First-principles data

formula & theory & remark & result \\
\hline
Fm$\bar{3}$m Cu(100) covered by I4$_{1}$md TaP(103), coincidence cell 2 & r2SCAN+rVV10 & - & work of separation 2.80 J/m²; shortest film–substrate distance 2.21 Å; Φ(TaP) − Φ(Cu) 0.360 eV \\
P2$_{1}$/m HfS$_{3}$(001) covered by P4/mbm RbAlF$_{4}$(100) & r2SCAN+rVV10 & - & work of separation 0.234 J/m²; shortest film–substrate distance 3.09 Å; interface dipole potential 0.0761 eV \\
I$\bar{4}$2d AgAlTe$_{2}$(103) covered by Pbam Ca$_{2}$SnO$_{4}$(010) & r2SCAN+rVV10 & - & work of separation 1.37 J/m²; shortest film–substrate distance 1.82 Å; interface dipole potential -2.82 eV \\
Imma Zn$_{2}$SnO$_{4}$(101) [spinel (111)] covered by P6$_{3}$/mmc Ti(10$\bar{1}$1) & r2SCAN+rVV10 & this method failed a lab check: work of separation & work of separation 3.13 J/m² \\
P$\bar{4}$m2 InGaAs$_{2}$(112) [zincblende (110)] covered by Fd$\bar{3}$m ScNi$_{2}$(110) & r2SCAN+rVV10 & this method failed a lab check: work of separation & work of separation 2.59 J/m² \\
Ir(001) on MoB2(01−12) (rhombohedral MoB2 structure) & r2SCAN+rVV10 & - & work of separation 5.15 J/m²; W$_{ad}$ (capped at 2γ_metal) 5.15 J/m²; wetting angle 63 deg; interface spacing 1.73 Å \\
C2/m BaBiO3(111) on R-3m B6As(10-11) & r2SCAN+rVV10 & - & work of separation 3.32 J/m²; shortest film–substrate distance 1.40 Å; interface dipole potential -1.66 eV \\
Fm-3m Pt(110) on F-43m ZnS(110) & r2SCAN+rVV10 & this method failed a lab check: work of separation & work of separation 1.92 J/m² \\
Pt3Sn(111) on Ga2O3(100) (β-gallia structure) & r2SCAN+rVV10 & this method failed a lab check: a work of adhesion's change between two substrates & work of separation 0.75 J/m²; W$_{ad}$ (capped at 2γ_metal) 0.75 J/m²; wetting angle 124 deg \\
P$\bar{4}$m2 Si$_{3}$Ge(112) [diamond structure (110)] covered by I$\bar{4}$ BPO$_{4}$(100) & r2SCAN+rVV10 & - & work of separation 0.62 J/m²; shortest film–substrate distance 1.74 Å; interface dipole potential 0.54 eV \\
Ti-terminated TiB$_{2}$(0001) (aluminium diboride type)/RuAl(110) interface & r2SCAN+rVV10 & - & work of separation 5.30 J/m²; W$_{ad}$ (capped at 2γ_metal) 5.30 J/m²; wetting angle 16 deg; interface spacing 2.26 Å \\
P$\bar{3}$m1 HfSe$_{2}$(0001) covered by I4/mmm Sr$_{2}$ZnN$_{2}$(001) & r2SCAN+rVV10 & - & work of separation 0.79 J/m²; shortest film–substrate distance 3.13 Å; interface dipole potential -3.32 eV \\
I$\bar{4}$2d CuGaSe$_{2}$(110) covered by Pnma GdScO$_{3}$(100) & r2SCAN+rVV10 & - & work of separation 1.16 J/m²; shortest film–substrate distance 1.87 Å; interface dipole potential -1.18 eV \\
Pm$\bar{3}$m MgAu(100) covered by C2/m Ta$_{2}$Te$_{3}$(20$\bar{1}$) & r2SCAN+rVV10 & - & work of separation 0.98 J/m²; shortest film–substrate distance 2.70 Å; Φ(Ta$_{2}$Te$_{3}$) − Φ(MgAu) 1.39 eV \\
I4/mmm Sr$_{2}$TiO$_{4}$(001) covered by I4/mmm Pt$_{2}$Si(100) & r2SCAN+rVV10 & this method failed a lab check: work of separation & work of separation 1.40 J/m² \\
Cmcm Sr$_{3}$Sn$_{2}$O$_{7}$(100) covered by P2$_{1}$3 ZrOS(100) & r2SCAN+rVV10 & - & work of separation 1.93 J/m²; shortest film–substrate distance 2.00 Å; interface dipole potential 1.93 eV \\